DFT results

Task: estimate the r²SCAN+rVV10 result for the sodium mercury tin chloride Na2HgSnCl6 [#146].
Answer: conventional cell volume (hexagonal axes, Z = 3) 779.4 Å³

Q: What does PET-OMat-S (machine-learned potential) give for BaCaZn2In2 intermetallic [#164]?
A: The unit cell volume (6 atoms) is 168.5 Å³ and the volume per atom is 28.09 Å³.

Q: What does r2SCAN meta-GGA give for Ce3Os intermetallic [#62]?
A: The conventional cell volume (16 atoms) is 452.2 Å³.

Task: estimate the r2SCAN meta-GGA result for the zirconium titanium oxide ZrTi2O [#65].
Answer: unit cell volume 118.8 Å³ and number of formula units Z 2

Task: estimate the rev-vdW-DF2 result for the titanium aluminum tantalum carbide TiAlTa2C4 [#10].
Answer: volume of the unit cell 83.66 Å³ and number of formula units Z 1

Q: What does r²SCAN+rVV10 give for ordered Hf0.5Zr0.5O2 [#2]?
A: The cell volume is 138.4 Å³ and the number of atoms in the cell is 12.

Task: estimate the DFT-LDA result for CdZnSe2 [P3m1].
Answer: unit cell volume (4 atoms) 96.65 Å³

Task: estimate the r2SCAN meta-GGA result for the titanium zinc antimonide TiZnSb [#129].
Answer: unit cell volume 114.5 Å³ and number of atoms in the cell 6

Q: What does rVV10 give for Zr4S2Se3Te3 [#156]?
A: The unit-cell volume is 326.8 Å³ and the number of formula units Z is 1.

Q: What does r2SCAN meta-GGA give for Au2ZnGa2 intermetallic [#194]?
A: The unit cell volume is 185.7 Å³ and the number of atoms in the cell is 10.

Q: What does DFT (PBEsol) give for zinc-blende Si0.5Ge0.5?
A: The volume of the conventional unit cell is 170.0 Å³ and the number of atoms in the cell is 8.

Q: What does SG4 give for Mg2Zn4S3Te3 [P3m1]?
A: The unit-cell volume is 295.8 Å³, the number of formula units Z is 1 and the volume per atom is 24.65 Å³.

Q: What does r2SCAN meta-GGA give for the yttrium lutetium aluminum nitride YLu2AlN [#123]?
A: The unit cell volume (Z = 1) is 102.0 Å³ and the volume per atom is 20.40 Å³.

Task: estimate the GFN1-xTB (tight binding) result for the lead tin telluride Pb3SnTe4 [#166].
Answer: volume of the unit cell (hexagonal axes) 693.1 Å³ and number of formula units Z 3

Task: estimate the r2SCAN meta-GGA result for Cr4BC [#97].
Answer: unit cell volume (12 atoms) 107.9 Å³

Task: estimate the DFT (PBE) result for ZrPtGe [F-43m].
Answer: unit cell volume 238.7 Å³, number of atoms in the cell 12 and volume per atom 19.89 Å³

Task: estimate the r2SCAN meta-GGA result for the yttrium scandium antimonide YScSb [#129].
Answer: unit cell volume (6 atoms) 154.3 Å³ and volume per atom 25.71 Å³

Q: What does HSE06 hybrid DFT give for the magnesium hafnium oxide MgHfO3 [#148]?
A: The volume of the conventional unit cell (hexagonal axes, Z = 6) is 344.7 Å³.

Task: estimate the r2SCAN meta-GGA result for Y5Pd2Ag intermetallic [#140].
Answer: unit cell volume (Z = 4) 812.8 Å³

Q: What does r²SCAN+U give for the cobalt platinum gallium oxide CoPtGa2O6 [#58]?
A: The unit cell volume (Z = 2) is 212.4 Å³.

Q: What does r²SCAN+rVV10 give for InOF [#186]?
A: The conventional cell volume is 144.7 Å³, the number of atoms in the cell is 12 and the volume per atom is 12.06 Å³.

Q: What does DFT-LDA give for ordered In0.25Ga0.75Sb [#160]?
A: The conventional cell volume (hexagonal axes, 24 atoms) is 703.0 Å³.

Q: What does r2SCAN meta-GGA give for Al2BP3 [#156]?
A: The conventional cell volume (Z = 1) is 105.4 Å³.

Task: estimate the HSE06 hybrid DFT result for VCoGe [Pnma].
Answer: unit cell volume (12 atoms) 148.5 Å³ and volume per atom 12.37 Å³

Task: estimate the rVV10 result for TiTaSe [P4/nmm].
Answer: unit cell volume 115.0 Å³ and number of atoms in the cell 6

Task: estimate the r²SCAN+U result for spiroffite (Mn2Te3O8).
Answer: volume of the conventional unit cell (52 atoms) 825.8 Å³ and volume per atom 15.88 Å³

Q: What does HSE06 hybrid DFT give for the potassium sodium indium fluoride K2NaInF6 [#87]?
A: The unit cell volume is 317.8 Å³ and the number of formula units Z is 2.

Task: estimate the HSE06 hybrid DFT result for CaBeZn2O4 [I-42m].
Answer: volume of the conventional unit cell 175.6 Å³ and number of formula units Z 2

Task: estimate the MACE-MPA-0 (machine-learned potential) result for the strontium lead oxide Sr2PbO4 [#55].
Answer: unit-cell volume (14 atoms) 225.7 Å³

Task: estimate the DFT (PBEsol) result for the scandium telluride Sc2Te3 [#167].
Answer: unit cell volume (hexagonal axes, 30 atoms) 875.1 Å³

Q: What does r2SCAN meta-GGA give for Cs2PdClF3 [#38]?
A: The cell volume (14 atoms) is 366.2 Å³.

Task: estimate the HSE06 hybrid DFT result for RhPtAgAl [F-43m].
Answer: conventional cell volume (Z = 4) 240.7 Å³ and volume per atom 15.04 Å³